Formula & Space group & Functional & Remark & Total spin moment per formula unit [μB] \\
\hline
Mn$_2$LiO$_3$ & Immm, no. 71 & r²SCAN & - & 0.00 \\
antiperovskite PtMn$_3$N & - & r²SCAN & - & 0.00 \\
V2S9 & C2/c & r²SCAN+rVV10 & - & 0.00 \\
MoReTe4 & P-6m2 & LDA (VWN) & - & 0.00 \\
Ba2UMnS6 & Fm-3m & N12-SX & another spin order may be lower & 5.0 \\
Fe$_3$Mn & P6$_3$/mmc, no. 194 & GGA-PBE & - & 0.58 \\
SnIn$_2$O$_5$ & Pbcn, no. 60 & r²SCAN+rVV10 & - & 0.00 \\
VAu7 & Fm-3m & r²SCAN & - & 3.41 \\
Th4C3N & R-3m & r²SCAN & - & 0.00 \\
HgBH3Te & P31 & r²SCAN+rVV10 & - & 0.00 \\
PuAgTlBr$_6$ & P$\bar{3}$1c, no. 163 & r²SCAN+rVV10 & - & 4.00 \\
CdCu$_2$SiSe$_2$S$_2$ & C2, no. 5 & HSE & - & 0.00 \\
VNb$_3$O$_8$ & Cmmm, no. 65 & rSCAN & other calculations of this phase find no net moment & 3.94 \\
a-type potassium copper fluoride & - & HSE & - & 0.00 \\
InGeTe$_3$ & R$\bar{3}$, no. 148 & r²SCAN+rVV10 & - & 0.00 \\
Co$_2$Ag$_2$TeO$_6$ & C2/m, no. 12 & r²SCAN & - & 0.00 \\
ThLaAs$_2$ & R$\bar{3}$m, no. 166 & r²SCAN+rVV10 & - & 0.00 \\
LiPdPb4 & I4/mcm & r²SCAN+rVV10 & - & 0.00 \\
Ca4RuO6 & R-3c & r²SCAN & - & 0.00 \\
Tl4BaS3 & I4/mcm & r²SCAN & - & 0.00 \\
rocksalt scandium monosulfide & Fm$\bar{3}$m, no. 225 & r²SCAN & - & 0.00 \\
CuGdF$_6$ & R$\bar{3}$m, no. 166 & PBEsol+SOC & another spin order may be lower & 8.95 \\
Sn$_3$Ba$_3$KCl$_{13}$ & R3, no. 146 & r²SCAN & - & 0.00 \\
Hg$_3$SmLi$_4$ & Cmcm, no. 63 & r²SCAN & 4f moments left out & 0.00 \\